DFT-HSE06 predicts that Mg2Cd2S2TeSe [Pm] has a volume of the conventional unit cell of 218.2 Å³ and a number of formula units Z of 1. r²SCAN+U gives SrLaFeMoO6 [P21] a unit-cell volume of 250.8 Å³ and a number of atoms in the cell of 20. r²SCAN+D3(BJ) gives CsGaAsH [P3m1] a cell volume of 97.08 Å³ and a number of atoms in the cell of 4. DFT-r2SCAN predicts that Ti3V [Fm-3m] has a unit-cell volume (Z = 4) of 269.9 Å³. MACE-MPA-0 (machine-learned potential) predicts that CdGa4Se7 [C2/c] has a conventional cell volume of 1326 Å³ and a number of atoms in the cell of 48. r²SCAN+rVV10 predicts that Ti2MnRh2AuAl2 [P-4m2] has a volume of the unit cell (8 atoms) of 112.4 Å³. HSE03 predicts that Fe4ZnGa3 [R-3m] has a conventional cell volume (hexagonal axes, 24 atoms) of 328.4 Å³. DFT-r2SCAN predicts that Nb2MoFe [P4/mmm] has a unit cell volume of 63.20 Å³ and a number of formula units Z of 1. PET-MAD-S 1.6 (machine-learned potential) predicts that PbGe2 [P-3m1] has a conventional cell volume of 174.8 Å³, a number of atoms in the cell of 6 and a volume per atom of 29.14 Å³. revTPSS predicts that HfZr2S6 [P-3m1] has a unit-cell volume of 169.9 Å³ and a number of formula units Z of 1. DFT-PBE gives SnHgSTe [R3m] a unit cell volume (hexagonal axes, Z = 3) of 441.2 Å³ and a volume per atom of 36.76 Å³. DFT-PBE gives HfPtSi2 [Pmn21] a unit cell volume of 125.6 Å³ and a number of formula units Z of 2. r²SCAN+rVV10 predicts that CrB-type NdGa has a unit cell volume (Z = 4) of 208.0 Å³. HSEsol predicts that IrCu3 [P6_3/mmc] has a conventional cell volume (Z = 2) of 96.74 Å³. PET-OMat-S (machine-learned potential) gives LiNa2CuTe2 [P-6m2] a unit cell volume (Z = 1) of 147.9 Å³ and a volume per atom of 24.65 Å³. PET-OMat-S (machine-learned potential) predicts that Pd2CuSb [P3m1] has a conventional cell volume of 69.68 Å³ and a number of formula units Z of 1. DFT-PBEsol gives ordered W0.625Mo0.375 [R32] a unit-cell volume (hexagonal axes, 24 atoms) of 379.5 Å³ and a volume per atom of 15.81 Å³. r²SCAN+U gives Ra2FePaO6 [Fm-3m] a volume of the conventional unit cell of 617.6 Å³ and a number of atoms in the cell of 40. DFT-HSE06 gives CsCaI3 [Cmcm] a unit-cell volume (Z = 4) of 911.3 Å³ and a volume per atom of 45.57 Å³. rev-vdW-DF2 predicts that zinc-blende GaSb [F-43m] has a unit cell volume of 235.2 Å³ and a number of atoms in the cell of 8. DFT-HSE06 predicts that LuAuOSe [Cmme] has a unit cell volume (16 atoms) of 293.1 Å³. DFT-r2SCAN gives La2MgPt2Al3 [Cm] a unit-cell volume (Z = 2) of 348.8 Å³. DFT-r2SCAN gives Cr4GeS8 [F-43m] a conventional cell volume of 961.0 Å³ and a number of formula units Z of 4. r²SCAN+rVV10 gives CrV3O4 [Fmm2] a unit cell volume of 312.0 Å³ and a number of atoms in the cell of 32.